Computed values

Task: estimate the r²SCAN result for orthorhombic Pd1 Tm1 Y1 (001) (space group Pnma) (remark: on (001), C next to Tm and Y, H to Pd, Tm and Y).
Answer: energy of CH4's fragments side by side in r2SCAN -0.80 eV

Q: What does r²SCAN give for the (100) surface of Zn2TaN3 (space group Cmc21) (remark: on (100), C next to Zn, H to N)?
A: The energy of CH4's fragments side by side in r2SCAN is -0.01 eV.